[r2SCAN meta-GGA] ThCoH₆ (R3̄m): largest atomic moment = 0.70 μB, magnetisation = 0.17 T, size of the spin polarisation at Fermi level = 100 %, lead of parallel spins over the best other order = 36 meV per magnetic atom
[r²SCAN+rVV10] cubic Rb₂HfI₆: bulk modulus = 15 GPa
[r2SCAN meta-GGA] CePdF6 (Fm-3m): calculated least direct gap = 1.18 eV
[PET-OMAD-S (machine-learned potential)] MgPb3Se4 (Pm-3m): bulk modulus = 51 GPa
[r2SCAN meta-GGA] Na₂MgSiO₄ (Pna2₁): formation energy = -2.67 eV per atom
[PET-OMat-S (machine-learned potential)] HgZnSTe (R3m): lowest optical phonon at the zone centre (negative if imaginary) = 29.28 cm⁻¹
[r2SCAN meta-GGA] CrTh₂N₃ (Immm): formation energy = -1.61 eV per atom
[r2SCAN meta-GGA] TiNiPt2 (Cmcm), neutral Ti vacancy: change of the net moment by a vacancy = 2.79 μB
[r2SCAN meta-GGA] γ-CuTi-type ZrAg: resistivity times mean free path, ρλ (in the basal plane) = 12.22 10⁻¹⁶ Ω m², resistivity times mean free path, ρλ (along c) = 16.77 10⁻¹⁶ Ω m²
[r2SCAN meta-GGA] CuNi₃O₄ (I4/mmm): density = 6.93 g/cm³, energy above competing phases = 55 meV/atom, cohesive energy = 4.66 eV/atom
[r2SCAN meta-GGA] Nd₃CuAl₅ (P6̄2m) (remark: 4f moments left out): net magnetic moment = 0.00 μB per atom
[r2SCAN meta-GGA] RbAsS₂ (Cc): volume = 32.3 Å³ per atom